Computed values

Y-Cu-Ag compound YCu4Ag [F-43m]
functional: r²SCAN
E_hull: 0.0 meV per atom
cohesive energy: 3.98 eV per atom
DOS at EF: 0.59 per eV per atom
band value of the electronic specific heat coefficient: 8.34 mJ/(mol K²)
density: 8.41 g/cm3

Zr-Pd-Al compound Zr2Pd2Al [C2/c]
functional: r²SCAN
E_hull: 51 meV per atom
cohesive energy: 5.34 eV per atom
DOS at EF: 0.78 per eV per atom
band value of the electronic specific heat coefficient: 9.15 mJ/(mol K²)
density: 7.76 g/cm3

Y3Fe2Si3 (yttrium iron silicide) [Cmcm]
functional: r²SCAN
E_hull: 39 meV per atom
cohesive energy: 5.10 eV per atom
DOS at EF: 0.38 per eV per atom
band value of the electronic specific heat coefficient: 7.20 mJ/(mol K²)
density: 5.09 g/cm3

Y2MgPt4Si3 (yttrium magnesium platinum silicide) [P-4m2]
functional: r²SCAN
E_hull: 31 meV per atom
cohesive energy: 5.79 eV per atom
DOS at EF: 0.43 per eV per atom
band value of the electronic specific heat coefficient: 10.2 mJ/(mol K²)
density: 10.01 g/cm3
SOC-corrected formation energy: -1.110 eV per atom

V-Ni-Al compound VNi3Al2 [P4/mmm]
functional: r²SCAN
E_hull: 31 meV per atom
cohesive energy: 4.79 eV per atom
DOS at EF: 0.51 per eV per atom
band value of the electronic specific heat coefficient: 7.14 mJ/(mol K²)
density: 6.53 g/cm3

Sr-Mg-Ga-Sn compound Sr2MgGa3Sn4 [P-4m2]
functional: r²SCAN
E_hull: 95 meV per atom
cohesive energy: 3.04 eV per atom
DOS at EF: 0.29 per eV per atom
band value of the electronic specific heat coefficient: 6.9 mJ/(mol K²)
density: 5.47 g/cm3
SOC-corrected formation energy: -0.350 eV per atom

Li3NpSn2S6 (lithium neptunium tin sulfide) [C2/m]
functional: r²SCAN
E_hull: 74 meV per atom
cohesive energy: 3.96 eV per atom
DOS at EF: 0.31 per eV per atom
band value of the electronic specific heat coefficient: 8.9 mJ/(mol K²)
density: 4.58 g/cm3
SOC-corrected formation energy: -1.172 eV per atom

Y2NbB6 (yttrium niobium boride) [P6/mmm]
functional: r²SCAN
E_hull: 19 meV per atom
cohesive energy: 6.48 eV per atom
DOS at EF: 0.21 per eV per atom
band value of the electronic specific heat coefficient: 4.41 mJ/(mol K²)
density: 5.64 g/cm3